First-principles data

formula; symmetry; functional; bulk modulus [GPa]
Ca3Au2Bi; P-3m1; r²SCAN+rVV10; 45
FeAlCrO4; C2/c; r²SCAN+U; 198
LiBaAlF6; P21/c; r2SCAN; 43
half-Heusler SmPtSb; -; r2SCAN; 104
CsAuBr2I; I4/mmm; PET-OMAD-S (machine-learned potential); 13
Cu3In2AlO6; C2/m; PET-OMat-S (machine-learned potential); 136
C30H22Cl4CuN8O4; P-1; r²SCAN+rVV10; 14
Ba2Y(CO3)2F3; Pbcn; r2SCAN; 75